DFT results

InSr$_{4}$Si (space group #15) by r²SCAN => volume of the unit cell 919.9 Å³, number of atoms in the cell 24, volume per atom 38.33 Å³
GaTlAg$_{2}$SSe$_{3}$ (space group #1) by DFT-LDA => unit cell volume (Z = 1) 198.6 Å³
TiZr$_{2}$Hf (space group #187) by r²SCAN => conventional cell volume 86.88 Å³, number of formula units Z 1
defect chalcopyrite Ga$_{2}$HgS$_{4}$ by optB86b-vdW => unit cell volume (14 atoms) 316.7 Å³